MgFeO4 [P2/c] / r2SCAN / enthalpy of formation -1.56 eV atom⁻¹
Mg4CuSe5 [Immm] / HSE06 (remark: doubtful: it includes the strain energy of another functional's geometry) / enthalpy of formation -1.08 eV atom⁻¹
Ca3Mg3In8 [Immm] / r2SCAN / enthalpy of formation -0.39 eV atom⁻¹
glaserite-type Rb3Lu(PO4)2 / r2SCAN / enthalpy of formation -2.78 eV atom⁻¹